Calculated properties

| compound | symmetry | case | theory | remark | result |
|---|---|---|---|---|---|
| La3PdAg2In3 | P-62m | - | r2SCAN meta-GGA | - | unscreened plasma energy of free electrons 2.93 eV; least unscreened plasma energy over polarisations 2.51 eV; lowest plasmon 11.50 eV; plasmonic quality −ε1/ε2 at 633 nm 0.04; sunlight absorbed by an opaque piece 43 %; daylight through a 10 nm film 25 % |
| CrVSe3 | P21/m | - | r2SCAN with spin–orbit coupling | - | orbital moments (spins along b, V) -0.020 μB |
| monoclinic MnCo3B4 | Pm, no. 6 | - | r2SCAN meta-GGA | metallic, and in good metals electrons carry most of the heat | bulk over shear modulus 1.89; longitudinal sound speed 7.93 km/s; transverse sound speed 4.42 km/s; mean sound speed 4.92 km/s; Debye temperature 738 K; minimum lattice thermal conductivity 2.4 W/(m K) |
| AgCuZnAlS4 | I-4 | - | r2SCAN+rVV10 | the magnetic order is undecided | net moment 0.00 μB/atom |
| gamma-orthorhombic B | - | substitutional aluminum, 4g (0.33, 0.98, 0) | r2SCAN with HSE06 band edges | - | zero phonon line (electron capture at charge +1) 1.28 eV; relaxation energy (electron capture at charge +1) 0.23 eV; mean phonon energy (electron capture at charge +1) 81 meV; lower bound on the Huang Rhys factor (electron capture at charge +1) 2.8; classical barrier to nonradiative capture (electron capture at charge +1) 1.23 eV; emission peak if radiative (electron capture at charge +1) 1.05 eV |
| monoclinic Ag2PdP2O7 | C2/c, no. 15 | - | r2SCAN shifted to the HSE06 gap | - | onset of direct absorption at 1 per μm 3.34 eV; calculated onset above band gap 0.20 eV; onset of direct absorption at 10 per μm 3.73 eV; direct absorption at 589 nm 0.00 per μm; efficiency of an ideal solar cell 0.5 μm thick by direct absorption 1.9 % |
| BaLaAuSeS2 | Cmcm | Mg on La's site, in the growth that favours it most | r2SCAN+rVV10 with HSE06 band edges | - | formation energy with Fermi level in mid gap 0.66 eV |
| orthorhombic ZrSi2 | Cmcm, no. 63 | - | isotropic Eliashberg theory in r2SCAN | - | superconducting temperature by isotropic Eliashberg theory in r2SCAN, with any correction for spin-orbit coupling 0.0 K |